Computed values

Within r²SCAN with HSE06 band edges, tellurium at the arsenic position in triclinic FeSi₄As₄ in P1 (Wyck. 1a, frac. coords. 0.33 0.23 0.77, most defect-favoring growth limit) (remark: further charges may be stable) is found to have a midgap formation energy of 0.67 eV.

F on Se's site in Cu2SiSeS2 in Imm2 (in the growth that favours it most) was studied in r²SCAN with HSE06 band edges, where its midgap formation energy equals 1.72 eV.

Within r²SCAN with HSE06 band edges, erbium at the tellurium position in cubic SnTe₃O₈ in Ia3̄ (in the growth environment that most promotes this defect) (remark: further charges may be stable) is found to have a midgap formation energy of 1.79 eV.

Nitrogen at the oxygen position in clinobarylite (Be₂BaSi₂O₇) (Wyck. 2a, frac. coords. 0 0.78 0.41, most defect-favoring growth limit) was studied in r²SCAN with HSE06 band edges, where its midgap formation energy equals 1.09 eV.

Within r²SCAN+rVV10 with HSE06 band edges, antisite silver on the cadmium sublattice in tetragonal silver cadmium indium sulfide AgCd₂InS₄ in I4̄2m (in the growth environment that most promotes this defect) is found to have a midgap formation energy of 0.51 eV.

A native palladium interstitial in monoclinic tantalum palladium sulfide Ta₂PdS₆ in C2/m (in the growth environment that most promotes this defect) was studied in r²SCAN+rVV10 with HSE06 band edges (remark: further charges may be stable), where its midgap formation energy equals 0.27 eV.

Within r²SCAN with HSE06 band edges, zirconium at the scandium position in rhombohedral ScInB₂O₆ in R3̄ (in the growth environment that most promotes this defect) (remark: further charges may be stable) is found to have a midgap formation energy of -0.16 eV.

Within r²SCAN with HSE06 band edges, antisite cadmium on the rubidium sublattice in tetragonal cesium rubidium cadmium hydride CsRb₂CdH₅ in I4/mcm (in equilibrium with the host's decomposition products) is found to have a midgap formation energy of 1.31 eV.

Within r²SCAN with HSE06 band edges, a vacancy on the oxygen sublattice in hexagonal BaZnBO₃F in P6̄ (in the growth environment that most promotes this defect) (remark: further charges may be stable) is found to have a midgap formation energy of 1.86 eV.

Within r²SCAN with HSE06 band edges, a vacancy on the aluminum sublattice in hexagonal Al₅C₃N in P6₃/mmc (4f site at (1/3, 2/3, 0.05), at the chemical potential limit minimizing the defect formation energy) is found to have a midgap formation energy of 3.30 eV.

Within r²SCAN+rVV10 with HSE06 band edges, interstitial N in zinc-blende InP in F-43m (in the growth that favours it most) is found to have a midgap formation energy of 3.49 eV.

Aluminum at the magnesium position in 1:2 ordered perovskite Ta₂MgBa₃O₉ (in the growth environment that most promotes this defect) was studied in r²SCAN with HSE06 band edges (remark: further charges may be stable), where its midgap formation energy equals -1.48 eV.

Lithium at the strontium position in orthorhombic Sr₃TeS₂ in Immm (Wyck. 2a, frac. coords. 0 0 0, most defect-favoring growth limit) was studied in r²SCAN+rVV10 with HSE06 band edges (remark: further charges may be stable), where its midgap formation energy equals 0.28 eV.

Within r²SCAN+rVV10 with HSE06 band edges, a vacancy on the carbon sublattice in triclinic C₆H₃N₂SBr in P1̄ (Wyckoff position 2i (0.19, 0.26, 0.09), chemical potentials set by the decomposition products) (remark: further charges may be stable) is found to have a midgap formation energy of 0.45 eV.

Within r²SCAN with HSE06 band edges, Mg on Tb's site in Tb2S3 in Pnma (site 4c at 0.01 0.25 0.19, in the growth that favours it most) is found to have a midgap formation energy of 1.06 eV.

Nickel at the indium position in CrVO4-type VInO₄ (in the growth environment that most promotes this defect) was studied in r²SCAN with HSE06 band edges, where its midgap formation energy equals 0.86 eV.

Within r²SCAN with HSE06 band edges, Se vacancy in ScSe2 in C2/m (site 4i at 0.46 0 0.79, in the growth that favours it most) is found to have a midgap formation energy of 0.66 eV.

Within r²SCAN+rVV10 with HSE06 band edges, aluminum at the magnesium position in trigonal strontium magnesium arsenide SrMg₂As₂ in P3̄m1 (in the growth environment that most promotes this defect) (remark: further charges may be stable) is found to have a midgap formation energy of -0.03 eV.

Within r²SCAN with HSE06 band edges, interstitial H in GeSi2O6 in C2/c (in the growth that favours it most) is found to have a midgap formation energy of 1.06 eV.

Within r²SCAN with HSE06 band edges, antisite silver on the gallium sublattice in tetragonal GaAgGeS₄ in I4̄ (in the growth environment that most promotes this defect) is found to have a midgap formation energy of 1.09 eV.

Within r²SCAN+rVV10 with HSE06 band edges, S on Cd's site in MgCd4S5 in I-4 (in the growth that favours it most) is found to have a midgap formation energy of 2.21 eV.

C on Sb's site in HgGa4Sb4Te in R3m (site 3a at 0 0 0.85, in the growth that favours it most) was studied in r²SCAN+rVV10 with HSE06 band edges, where its midgap formation energy equals 2.58 eV.

Within r²SCAN with HSE06 band edges, fluorine at the oxygen position in monoclinic barium strontium tungsten oxide Ba₂SrWO₆ in C2/m (4i site, fractional coordinates 0.28, 0, 0.21, growth regime where this defect forms most readily) (remark: further charges may be stable) is found to have a midgap formation energy of -0.73 eV.

Interstitial H in BaAlF5 in P21/c (in the growth that favours it most) was studied in r²SCAN with HSE06 band edges, where its midgap formation energy equals 1.25 eV.